First-principles data

CHGNet 0.3.0 (machine-learned potential) predicts that WNi (P4/mmm) has a cell volume of 26.45 Å³, a number of formula units Z of 1 and a volume per atom of 13.23 Å³.
r2SCAN+rVV10 predicts that HfZr2Se6 (P-31m) has a volume of the conventional unit cell (Z = 1) of 229.4 Å³ and a volume per atom of 25.49 Å³.
HISS predicts that Lu3Ru2Ni (P4/mmm) has a unit cell volume (Z = 1) of 109.0 Å³.
rSCAN gives CuSnBi (F-43m) a volume of the conventional unit cell (12 atoms) of 292.7 Å³.
hybrid DFT (HSE06) gives beta-silver gallate a cell volume of 221.0 Å³, a number of formula units Z of 4 and a volume per atom of 13.81 Å³.
DFT (PBEsol) predicts that Sc2AlN3 (P-3m1) has a cell volume of 61.42 Å³ and a number of atoms in the cell of 6.
PBE+D3 gives Hg2Cd2S3Se (P3m1) a unit cell volume of 213.1 Å³ and a number of formula units Z of 1.
optB88-vdW predicts that Tl2BaSe2 (R-3m) has a cell volume V (hexagonal axes, Z = 3) of 516.9 Å³.
DFT (r2SCAN) predicts that CsRbZn2P2 (P-3m1) has a volume of the unit cell of 163.2 Å³, a number of formula units Z of 1 and a volume per atom of 27.21 Å³.
DFT-LDA gives tetragonal strontium titanium trioxide (I4/mcm) a unit cell volume of 229.0 Å³ and a number of formula units Z of 4.
DFT (r2SCAN) gives CrAs (P63/mmc) a unit cell volume (Z = 2) of 66.84 Å³.
SevenNet-0+D3(BJ) (machine-learned potential) gives MgSnPAs (Cc) a volume of the unit cell (16 atoms) of 413.1 Å³ and a volume per atom of 25.82 Å³.
DFT (r2SCAN) gives HoNi2B2C (I4/mmm) a cell volume of 127.9 Å³ and a number of atoms in the cell of 12.
r2SCAN+rVV10 predicts that TaW7 (Im-3m) has a cell volume (Z = 2) of 256.0 Å³.
r2SCAN+rVV10 predicts that Ga3AlSb4 (P-43m) has a conventional cell volume of 229.1 Å³ and a number of formula units Z of 1.
GFN1-xTB (tight binding) predicts that SiGe3 (Cmcm) has a unit cell volume of 379.9 Å³, a number of atoms in the cell of 16 and a volume per atom of 23.74 Å³.